Calculated properties

r²SCAN + spin-orbit coupling run on Hf₂Ru₃Sb₂ (hafnium ruthenium antimonide) (space group No. 160) (remark: The undoped crystal's own electrons and holes change the coefficient by 10 μV/K or more up to 10¹⁸ per cm³ at 600 K and up to 10¹⁹ at 900 K, and the second set's often at heavier doping and lower temperature too. Those values hang on the gap, and on giving electrons and holes the same relaxation time. HSE06 gives these bands a gap of 1.05 eV) finished: undoped Seebeck coefficient at 600 K = 463 μV K⁻¹, undoped Seebeck coefficient at 900 K = 335 μV K⁻¹
r²SCAN + spin-orbit coupling run on InAlSb2 (space group P-4m2) (remark: The undoped crystal's own electrons and holes change the coefficient by 10 μV/K or more up to 10¹⁸ per cm³ at 900 K, and the second set's often at heavier doping and lower temperature too. Those values hang on the gap, and on giving electrons and holes the same relaxation time. r2SCAN usually makes a gap too narrow. HSE06 gives these bands a gap of 1.02 eV) finished: Seebeck tensor component Saa at 600 K without doping = -305 μV K⁻¹, Seebeck tensor component Saa at 900 K without doping = -226 μV K⁻¹, intrinsic Seebeck coefficient along the c axis at 600 K = -364 μV K⁻¹, intrinsic Seebeck coefficient along the c axis at 900 K = -238 μV K⁻¹